Ca4AsPO (I4mm), S on P's site, in the growth that favours it most by r2SCAN with HSE06 band edges (remark: further charges may be stable) => formation energy at the VBM for charge state +1 -1.06 eV, formation energy at the VBM for charge state 0 0.96 eV
monoclinic SrSeO3 (P21/m, No. 11), Li_i, in the growth that favours it most by r2SCAN with HSE06 band edges (remark: further charges may be stable) => formation energy at the VBM for charge state +1 -1.86 eV, formation energy at the VBM for charge state 0 2.09 eV
rhombohedral InS (R3m, No. 160), V_S, site 3a at 0 0 0.5, in the growth that favours it most by r2SCAN+rVV10 with HSE06 band edges => formation energy at the VBM for charge state +2 1.70 eV, formation energy at the VBM for charge state 0 1.09 eV, formation energy at the VBM for charge state -1 2.57 eV, formation energy at the VBM for charge state -2 4.34 eV
monoclinic NaCa2IO6 (P21/c, No. 14), Cl_O, site 4e at 0.26 0.73 0.43, in equilibrium with the phases into which the crystal would decompose by r2SCAN with HSE06 band edges => formation energy at the VBM for charge state +1 0.60 eV, formation energy at the VBM for charge state 0 3.77 eV, formation energy at the VBM for charge state -1 7.40 eV
Mg3TeO6 (R-3), interstitial H, in the growth that favours it most by r2SCAN with HSE06 band edges => formation energy at the VBM for charge state +1 -1.86 eV, formation energy at the VBM for charge state -1 6.68 eV
AgZn2GaSe4 (I-42m), N on Se's site, in the growth that favours it most by r2SCAN with HSE06 band edges (remark: further charges may be stable) => formation energy at the VBM for charge state +1 3.96 eV, formation energy at the VBM for charge state 0 3.43 eV, formation energy at the VBM for charge state -1 3.68 eV
tetragonal CdZnS2 (P-4m2, No. 115), V_Zn, in the growth that favours it most by r2SCAN with HSE06 band edges (remark: further charges may be stable) => formation energy at the VBM for charge state +4 1.61 eV, formation energy at the VBM for charge state +3 1.49 eV, formation energy at the VBM for charge state +2 1.37 eV, formation energy at the VBM for charge state 0 2.44 eV, formation energy at the VBM for charge state -1 3.18 eV, formation energy at the VBM for charge state -2 4.34 eV
TmOI (P4/nmm), interstitial O, in the growth that favours it most by r2SCAN+rVV10 with HSE06 band edges (remark: further charges may be stable) => formation energy at the VBM for charge state 0 3.40 eV, formation energy at the VBM for charge state -1 5.64 eV, formation energy at the VBM for charge state -2 8.54 eV
RbYS2 (R-3m), Y vacancy, in the growth that favours it most by r2SCAN+rVV10 with HSE06 band edges (remark: further charges may be stable) => formation energy at the VBM for charge state -3 7.87 eV
monoclinic K2Ca6Si4O15 (P2/c, No. 13), Er_Ca, site 4g at 0.49 0.23 0.42, in the growth that favours it most by r2SCAN with HSE06 band edges => formation energy at the VBM for charge state +1 -3.50 eV, formation energy at the VBM for charge state -1 8.81 eV
monoclinic Cu3In2GaSe6 (C2, No. 5), Mg_Cu, site 2b at 0 0.25 0.5, in the growth that favours it most by r2SCAN with HSE06 band edges => formation energy at the VBM for charge state +1 -0.37 eV, formation energy at the VBM for charge state 0 0.57 eV
Ca4PdN2 (Cmcm), Si on N's site, in the growth that favours it most by r2SCAN with HSE06 band edges => formation energy at the VBM for charge state +3 3.13 eV, formation energy at the VBM for charge state +2 2.99 eV, formation energy at the VBM for charge state -1 4.51 eV
beta-Li3PO4, Li_i, in the growth that favours it most by r2SCAN with HSE06 band edges (remark: further charges may be stable) => formation energy at the VBM for charge state +1 -3.43 eV
triclinic RuMo2Se4 (P-1, No. 2), Sb_Se, site 2i at 0.12 0.28 0.88, in the growth that favours it most by r2SCAN with HSE06 band edges => formation energy at the VBM for charge state 0 1.11 eV, formation energy at the VBM for charge state -1 1.37 eV
monoclinic AlNbO4, Cl_O, site 4i at 0.14 0 0.03, in the growth that favours it most by r2SCAN with HSE06 band edges => formation energy at the VBM for charge state 0 2.27 eV, formation energy at the VBM for charge state -1 7.92 eV
orthorhombic BiScO4 (Cmmm, No. 65), F_O, site 4g at 0.31 0 0, in equilibrium with the phases into which the crystal would decompose by r2SCAN with HSE06 band edges => formation energy at the VBM for charge state +1 -1.11 eV, formation energy at the VBM for charge state 0 0.63 eV
kieserite (MgSO4·H2O), V_H, in the growth that favours it most by r2SCAN with HSE06 band edges => formation energy at the VBM for charge state 0 2.16 eV, formation energy at the VBM for charge state -1 3.97 eV
spinel Y2MgS4, Y_i, in the growth that favours it most by r2SCAN with HSE06 band edges (remark: further charges may be stable) => formation energy at the VBM for charge state +3 -5.79 eV, formation energy at the VBM for charge state +2 -3.66 eV, formation energy at the VBM for charge state +1 -1.19 eV
Hg2ZnTe3 (Cc), Te on Zn's site, in the growth that favours it most by r2SCAN+rVV10 with HSE06 band edges => formation energy at the VBM for charge state +2 1.22 eV, formation energy at the VBM for charge state +1 1.28 eV, formation energy at the VBM for charge state 0 1.63 eV, formation energy at the VBM for charge state -1 2.42 eV, formation energy at the VBM for charge state -2 3.17 eV
orthorhombic La4Bi2S9 (Pnma, No. 62), S_Bi, site 4c at 0.06 0.25 0.57, in the growth that favours it most by r2SCAN+rVV10 with HSE06 band edges => formation energy at the VBM for charge state +1 1.71 eV, formation energy at the VBM for charge state 0 2.53 eV, formation energy at the VBM for charge state -1 3.10 eV
orthorhombic Sr2MgSb2 (Cmc21, No. 36), O_Sb, site 4a at 0 0.17 0.74, in the growth that favours it most by r2SCAN+rVV10 with HSE06 band edges => formation energy at the VBM for charge state +1 1.45 eV, formation energy at the VBM for charge state 0 2.43 eV, formation energy at the VBM for charge state -1 3.72 eV, formation energy at the VBM for charge state -2 5.18 eV, formation energy at the VBM for charge state -3 7.10 eV
MgGa2SiAs4 (I-42m), Si vacancy, in the growth that favours it most by r2SCAN with HSE06 band edges (remark: further charges may be stable) => formation energy at the VBM for charge state -4 8.19 eV
Ge3TeSe2 (P3m1), interstitial H, in the growth that favours it most by r2SCAN+rVV10 with HSE06 band edges => formation energy at the VBM for charge state +1 1.19 eV, formation energy at the VBM for charge state 0 1.78 eV, formation energy at the VBM for charge state -1 1.95 eV
orthorhombic Ba2SrO3 (Immm, No. 71), O_i, in the growth that favours it most by r2SCAN with HSE06 band edges (remark: further charges may be stable) => formation energy at the VBM for charge state 0 0.75 eV, formation energy at the VBM for charge state -1 3.57 eV, formation energy at the VBM for charge state -2 5.46 eV